DFT results

* BaTe$_{3}$ (barium tritelluride) (space group P-42$_{1}$m, #113): r2SCAN+rVV10 cell volume V 280.2 Å³, number of atoms in the cell 8
* Ag3TlTiS4 (space group P-43m): BEEF-vdW cell volume V (9 atoms) 247.9 Å³, volume per atom 27.54 Å³
* SrZnSbH (space group P6$_{3}$mc, #186): HSE06 cell volume V 175.9 Å³, number of atoms in the cell 8, volume per atom 21.99 Å³
* Ti3NbIn (space group Cmcm): r2SCAN cell volume V 367.6 Å³, number of atoms in the cell 20, volume per atom 18.38 Å³
* SrSn$_{2}$Si$_{2}$ (space group P-3m1, #164): PET-OMAD-S (machine-learned potential) cell volume V (5 atoms) 128.0 Å³
* Pb7GeO16 (space group Immm): r2SCAN cell volume V 646.1 Å³, number of formula units Z 2
* GdScO3 (space group P3m1): PBEsol cell volume V (Z = 1) 62.21 Å³, volume per atom 12.44 Å³
* Li3YI6 (space group C2): r2SCAN+rVV10 cell volume V (Z = 2) 657.4 Å³
* orthorhombic copper germanium selenide: MACE-MPA-0 (machine-learned potential) cell volume V 266.5 Å³, number of atoms in the cell 12, volume per atom 22.21 Å³
* NaAgCdSnS$_{4}$ (space group I-4, #82): r2SCAN cell volume V (16 atoms) 409.0 Å³
* LaCu$_{3}$ (space group Cmcm, #63): r2SCAN cell volume V (16 atoms) 281.3 Å³
* NaAuO2 (space group Cmcm): PBEsol cell volume V (16 atoms) 237.8 Å³, volume per atom 14.86 Å³
* CsNaCdSnS$_{4}$ (space group I-4, #82): PET-OMAD-S (machine-learned potential) cell volume V (16 atoms) 451.0 Å³
* InGaWO6 (space group P-31c): PET-OMat-S+D3(BJ) (machine-learned potential) cell volume V (Z = 2) 210.8 Å³
* SnGe$_{3}$S$_{4}$ (space group Pmmm, #47): SevenNet-l3i5 (machine-learned potential) cell volume V 171.9 Å³, number of formula units Z 1
* MgSbS2Cl (space group C2/m): r2SCAN+rVV10 cell volume V (20 atoms) 445.6 Å³
* CaBiF$_{5}$ (space group P2$_{1}$/c, #14): r2SCAN cell volume V 401.2 Å³, number of atoms in the cell 28
* Ga$_{2}$Ge$_{2}$TeS (space group P2/m, #10): rev-vdW-DF2 cell volume V 305.7 Å³, number of formula units Z 2, volume per atom 25.48 Å³
* TiMoAlN (space group P-6m2, #187): PBEsol cell volume V (Z = 2) 103.0 Å³
* Ba$_{3}$Bi$_{2}$TeO$_{9}$ (space group P-3c1, #165): r2SCAN cell volume V (30 atoms) 495.3 Å³
* Sc3InO4Cl2Br2 (space group Fmm2): MACE-MPA-0+D3(BJ) (machine-learned potential) cell volume V 941.2 Å³, number of formula units Z 4
* SrLaAlO$_{4}$ (lanthanum strontium aluminate) (space group P2$_{1}$/c, #14): HSE06 cell volume V 397.3 Å³, number of formula units Z 4
* HfMo5Ga2 (space group P-4m2): HSE06 cell volume V (Z = 1) 125.0 Å³
* beta-KrF2 (space group P42/mnm): r2SCAN+rVV10 cell volume V (Z = 2) 115.1 Å³